DFT results

r2SCAN+DMFT at 600 K with a fixed double counting, paramagnetic run on Ti3Ta3Mn6Ge5Si (space group P-62m), double counting: fixed, bands: r2scan, kelvin: 600 finished: paramagnet's largest lasting local moment along one axis by DMFT = 0.80 μB